First-principles data

With DFT (PBEsol), we obtain for CaNiCu₄ intermetallic (space group No. 187) a total spin moment per formula unit of 0.00 μB.
Calculations on the yttrium chromium oxide Y₃CrO₆ (space group No. 36) with r2SCAN meta-GGA (remark: another spin order may be lower) yield a net magnetic moment of 3.0 μB per formula unit.
With r2SCAN+rVV10, we obtain for the potassium lithium protactinium telluride K₄LiPa₃Te₈ (space group No. 166) a total spin moment of 4.0 μB/formula unit.
With LAK, we obtain for the lithium lanthanum ruthenium oxide LiLa₂RuO₆ (space group No. 12) (remark: not the ground state) a net moment of 3.0 μB/formula unit.
Calculations on the lithium thorium sulfide Li₂ThS₃ (space group No. 12) with r2SCAN meta-GGA yield a magnetic moment of 0.00 μB per formula unit.
With r2SCAN meta-GGA, we obtain for ThMg₂ intermetallic (space group No. 194) a magnetic moment of 0.00 μB/formula unit.
With r2SCAN meta-GGA, we obtain for the tantalum cobalt silicide TaCoSi (space group No. 62) a magnetic moment per formula unit of 0.00 μB.
Calculations on FeNiO2 (space group P4/mmm) with HSE06 hybrid DFT (remark: another spin order may be lower) yield a magnetic moment of 6.0 μB/formula unit.
Calculations on MgGa2Se4 (space group R-3m) with HSE06+D3 yield a magnetic moment of 0.00 μB per formula unit.
Calculations on the nickel manganese antimonide Ni₅Mn₂Sb (space group No. 139) with OFR2 yield a net moment of 0.00 μB/formula unit.
With r2SCAN meta-GGA, we obtain for Ir₅Pd₂ intermetallic (space group No. 166) a total spin moment per formula unit of 0.00 μB.
Calculations on Sc3GaO6 (space group P21/m) with r2SCAN+rVV10 yield a total magnetization of 0.00 μB per formula unit.
With r2SCAN meta-GGA, we obtain for Ti₂Hf₄SbAs₂ (space group No. 119) (remark: the magnetic order is undecided) a total spin moment of 0.00 μB/formula unit.
Calculations on Pu₂Ga intermetallic (space group No. 194) with r2SCAN meta-GGA yield a net moment of 0.00 μB/formula unit.
Calculations on Fe₂Co₃Au₃ intermetallic (space group No. 115) with DFT (PBE) (remark: another spin order may be lower) yield a magnetic moment of 10.87 μB per formula unit.
Calculations on manganese aluminum boride MAB phase with DFT (PBEsol) (remark: other calculations of this phase find no net moment) yield a total magnetic moment of 0.66 μB/formula unit.